Simulation summary

TlScF₆ [R3̄, rhombohedral], at a pressure of 20 GPa; HSE; dilatation ΔV/V -34.04 %
Cr₂Mn₃Al [P4/mmm, tetragonal], at a pressure of 7.5 GPa; r²SCAN; dilatation ΔV/V -2.759 %
RbPrSe2 [R-3m], at 0.5 GPa; GGA-PBEsol; dilatation ΔV/V -0.924 %
GaAl₄N₂As₃ [I4̄m2, tetragonal], at a pressure of 12 GPa; r²SCAN; dilatation ΔV/V -9.288 %
Pt₅SnSb [P4/mmm, tetragonal], at a pressure of 6 GPa; r²SCAN; dilatation ΔV/V -2.790 %
Zr₄NiGa [P4/mcc, tetragonal], at a pressure of 12 GPa; r²SCAN; dilatation ΔV/V -8.469 %
BeMnS₂ [I4̄2d, tetragonal], at a pressure of 4.5 GPa; r²SCAN; dilatation ΔV/V -5.253 %
PbTiGeO₅ [C2/c, monoclinic], at a pressure of 16 GPa; r²SCAN; dilatation ΔV/V -10.06 %